Computed values

ordered Zr₀.₅Ti₀.₅CuGe₂ [P4mm, #99]; DFT-r2SCAN; magnitude of e²qQ/h at the Ti site: 8.00 MHz; position of the highest-frequency peak in the titanium NQR spectrum: 1.71 MHz; copper electric field gradient (V_zz): 1.02 ×10²¹ V/m²; asymmetry parameter of the electric field gradient at Cu: 0.85; magnitude of e²qQ/h at the Cu site: 5.41 MHz; position of the highest-frequency peak in the copper NQR spectrum: 3.01 MHz
NbVMn intermetallic [Imma, #74]; DFT-r2SCAN; magnitude of e²qQ/h at the V site: 1.80 MHz; position of the highest-frequency peak in the vanadium NQR spectrum: 0.381 MHz; manganese electric field gradient (V_zz): -2.22 ×10²¹ V/m²; asymmetry parameter of the electric field gradient at Mn: 0.28; magnitude of e²qQ/h at the Mn site: 17.7 MHz; position of the highest-frequency peak in the manganese NQR spectrum: 5.24 MHz
chromium titanium fluoride (CrTiF₆) [I4/mmm, #139]; r2SCAN+U; magnitude of e²qQ/h at the Ti site: 25.7 MHz; position of the highest-frequency peak in the titanium NQR spectrum: 5.50 MHz
SbO₂H₅Cl₆ [C2/c, #15]; r2SCAN+rVV10; magnitude of e²qQ/h at the O site: 8.94 MHz; position of the highest-frequency peak in the oxygen NQR spectrum: 2.55 MHz
C₃₂H₂₈Br₂CuN₄ [P1̄, #2]; r2SCAN+rVV10; magnitude of e²qQ/h at the Br site: 216 MHz; position of the highest-frequency peak in the bromine NQR spectrum: 110 MHz
Hf3RuCu2 [P4/mmm]; DFT-r2SCAN; magnitude of e²qQ/h at the Cu site: 6.39 MHz; position of the highest-frequency peak in the copper NQR spectrum: 3.19 MHz
RaWO4 [I41/a]; DFT-r2SCAN; magnitude of e²qQ/h at the O site: 1.01 MHz; position of the highest-frequency peak in the oxygen NQR spectrum: 0.295 MHz
SrRbBrCl₂ [P4/mbm, #127]; r2SCAN+rVV10; magnitude of e²qQ/h at the Sr site: 22.4 MHz; position of the highest-frequency peak in the strontium NQR spectrum: 3.73 MHz; bromine electric field gradient (V_zz): 2.66 ×10²¹ V/m²; asymmetry parameter of the electric field gradient at Br: 0.00; magnitude of e²qQ/h at the Br site: 19.8 MHz; position of the highest-frequency peak in the bromine NQR spectrum: 9.91 MHz
TcK₂Br₅Cl [I4mm, #107]; r2SCAN+rVV10; magnitude of e²qQ/h at the Tc site: 6.04 MHz; position of the highest-frequency peak in the technetium NQR spectrum: 1.01 MHz; chlorine electric field gradient (V_zz): 13.7 ×10²¹ V/m²; asymmetry parameter of the electric field gradient at Cl: 0.01; magnitude of e²qQ/h at the Cl site: 27.1 MHz; position of the highest-frequency peak in the chlorine NQR spectrum: 13.5 MHz
LaRhGa4Ge2 [P4/mmm]; DFT-r2SCAN; magnitude of e²qQ/h at the Ge site: 3.57 MHz; position of the highest-frequency peak in the germanium NQR spectrum: 0.594 MHz
Ba2GaSbN [P21/m]; r2SCAN+rVV10; magnitude of e²qQ/h at the Sb site: 245 MHz; position of the highest-frequency peak in the antimony NQR spectrum: 68.9 MHz; nitrogen electric field gradient (V_zz): 2.43 ×10²¹ V/m²; asymmetry parameter of the electric field gradient at N: 0.99; magnitude of e²qQ/h at the N site: 1.20 MHz; position of the highest-frequency peak in the nitrogen NQR spectrum: 1.20 MHz
hafnium titanium cobalt telluride (Hf₃Ti₃CoTe₂) [P6̄2m, #189]; DFT-r2SCAN; magnitude of e²qQ/h at the Ti site: 14.3 MHz; position of the highest-frequency peak in the titanium NQR spectrum: 2.95 MHz; cobalt electric field gradient (V_zz): 2.98 ×10²¹ V/m²; asymmetry parameter of the electric field gradient at Co: 0.01; magnitude of e²qQ/h at the Co site: 30.3 MHz; position of the highest-frequency peak in the cobalt NQR spectrum: 6.49 MHz
RuLaGeO [P4/nmm, #129]; r2SCAN+rVV10; magnitude of e²qQ/h at the Ru site: 95.3 MHz; position of the highest-frequency peak in the ruthenium NQR spectrum: 28.6 MHz; germanium electric field gradient (V_zz): 8.97 ×10²¹ V/m²; asymmetry parameter of the electric field gradient at Ge: 0.00; magnitude of e²qQ/h at the Ge site: 42.5 MHz; position of the highest-frequency peak in the germanium NQR spectrum: 7.08 MHz
strontium zinc phosphide (SrZnP₁₄) [Pnma, #62]; DFT-r2SCAN; magnitude of e²qQ/h at the Zn site: 8.34 MHz; position of the highest-frequency peak in the zinc NQR spectrum: 2.50 MHz
magnesium cobalt tin fluoride (MgCoSnF₆) [P312, #149]; r2SCAN+U; magnitude of e²qQ/h at the Co site: 98.2 MHz; position of the highest-frequency peak in the cobalt NQR spectrum: 21.0 MHz; tin electric field gradient (V_zz): -2.10 ×10²¹ V/m²; asymmetry parameter of the electric field gradient at Sn: 0.00; fluorine electric field gradient (V_zz): -5.20 ×10²¹ V/m²; asymmetry parameter of the electric field gradient at F: 0.64
NaCaMnBr6 [P312]; r2SCAN+U+rVV10; magnitude of e²qQ/h at the Ca site: 0.805 MHz; position of the highest-frequency peak in the calcium NQR spectrum: 0.172 MHz; manganese electric field gradient (V_zz): -0.45 ×10²¹ V/m²; asymmetry parameter of the electric field gradient at Mn: 0.00; magnitude of e²qQ/h at the Mn site: 3.63 MHz; position of the highest-frequency peak in the manganese NQR spectrum: 1.09 MHz
SrCuZn₂ intermetallic [R3̄m, #166]; DFT-r2SCAN; magnitude of e²qQ/h at the Cu site: 18.3 MHz; position of the highest-frequency peak in the copper NQR spectrum: 9.14 MHz; zinc electric field gradient (V_zz): 8.23 ×10²¹ V/m²; asymmetry parameter of the electric field gradient at Zn: 0.00; magnitude of e²qQ/h at the Zn site: 24.3 MHz; position of the highest-frequency peak in the zinc NQR spectrum: 7.28 MHz
SrSc₂Ir₉ intermetallic [R3̄m, #166]; DFT-r2SCAN; magnitude of e²qQ/h at the Sc site: 7.65 MHz; position of the highest-frequency peak in the scandium NQR spectrum: 1.64 MHz
SrCaAu3 [Cmcm]; DFT-r2SCAN; magnitude of e²qQ/h at the Ca site: 0.580 MHz; position of the highest-frequency peak in the calcium NQR spectrum: 0.124 MHz
Pt₆ZnAl intermetallic [P4/mmm, #123]; DFT-r2SCAN; magnitude of e²qQ/h at the Al site: 0.798 MHz; position of the highest-frequency peak in the aluminum NQR spectrum: 0.240 MHz
Ba₃SbAs [P2₁/c, #14]; r2SCAN+rVV10; magnitude of e²qQ/h at the As site: 37.0 MHz; position of the highest-frequency peak in the arsenic NQR spectrum: 19.9 MHz
CoN₂F₂ [P3̄m1, #164]; r2SCAN+rVV10; magnitude of e²qQ/h at the N site: 5.68 MHz; position of the highest-frequency peak in the nitrogen NQR spectrum: 4.26 MHz; fluorine electric field gradient (V_zz): -4.42 ×10²¹ V/m²; asymmetry parameter of the electric field gradient at F: 0.07
bismuth chromium uranium oxide (BiCrUO₆) [P3̄1c, #163]; r2SCAN+U; magnitude of e²qQ/h at the Cr site: 2.11 MHz; position of the highest-frequency peak in the chromium NQR spectrum: 1.05 MHz; oxygen electric field gradient (V_zz): -4.12 ×10²¹ V/m²; asymmetry parameter of the electric field gradient at O: 0.78; magnitude of e²qQ/h at the O site: 2.55 MHz; position of the highest-frequency peak in the oxygen NQR spectrum: 0.700 MHz
Ba3Ru2TaO9 [P63/mmc]; DFT-r2SCAN; magnitude of e²qQ/h at the Ta site: 289 MHz; position of the highest-frequency peak in the tantalum NQR spectrum: 62.0 MHz